Task: estimate the r²SCAN result for CuIr4Sc5 (P4/mmm).
Answer: elastic constant (C11) 264 GPa, elastic constant (C12) 96.1 GPa, elastic constant (C13) 108 GPa, elastic constant (C33) 231 GPa, elastic constant (C44) 79.8 GPa and elastic constant (C66) 73.4 GPa

Task: estimate the r²SCAN result for TiNi15Sn4 (P4/mmm).
Answer: elastic constant (C11) 270 GPa, elastic constant (C12) 155 GPa, elastic constant (C13) 151 GPa, elastic constant (C33) 271 GPa, elastic constant (C44) 114 GPa and elastic constant (C66) 114 GPa